Calculated properties

Formula; Symmetry; Theory; Result
AuSc4SeS2; #10; r2SCAN meta-GGA; ρλ product along the least favorable axis 23.7 ×10⁻¹⁶ Ω m²
Ba4SrIn5Sn; #187; r2SCAN meta-GGA; ρλ product along the least favorable axis 81.4 ×10⁻¹⁶ Ω m²
Pd2AuZn9; P4/mmm; r2SCAN meta-GGA; ρλ product along the least favorable axis 9.49 ×10⁻¹⁶ Ω m²
Mg4AuGa; #166; r2SCAN meta-GGA; ρλ product along the least favorable axis 18.5 ×10⁻¹⁶ Ω m²
YAlGe; #139; r2SCAN meta-GGA; ρλ product along the least favorable axis 17.3 ×10⁻¹⁶ Ω m²
Ca2Ce3PuN6; C2/m; r2SCAN meta-GGA; "ρλ product along the least favorable axis 71.2 ×10⁻¹⁶ Ω m²; current spin polarization 98 %"
MnRh2Zn; #123; r2SCAN meta-GGA; ρλ product along the least favorable axis 15.6 ×10⁻¹⁶ Ω m²
Y2MnB6; #55; r2SCAN meta-GGA; ρλ product along the least favorable axis 74.1 ×10⁻¹⁶ Ω m²
LaNi2Zn4; #136; r2SCAN meta-GGA; ρλ product along the least favorable axis 17.1 ×10⁻¹⁶ Ω m²
PdAuZn4; #12; r2SCAN meta-GGA; ρλ product along the least favorable axis 9.98 ×10⁻¹⁶ Ω m²
Cu7O4(TeO4)2(SO4)2; #2; r2SCAN meta-GGA; "ρλ product along the least favorable axis 309 ×10⁻¹⁶ Ω m²; current spin polarization 100 %"
Pt2Ag13; #2; r2SCAN meta-GGA; ρλ product along the least favorable axis 15.2 ×10⁻¹⁶ Ω m²
CeIr2P2; #129; r2SCAN meta-GGA; ρλ product along the least favorable axis 47.6 ×10⁻¹⁶ Ω m²
LaPdPt; #63; r2SCAN meta-GGA; ρλ product along the least favorable axis 33.7 ×10⁻¹⁶ Ω m²
NbPd2Au; #6; r2SCAN meta-GGA; ρλ product along the least favorable axis 32.1 ×10⁻¹⁶ Ω m²
Ti4MoNi3; #47; r2SCAN meta-GGA; ρλ product along the least favorable axis 17.1 ×10⁻¹⁶ Ω m²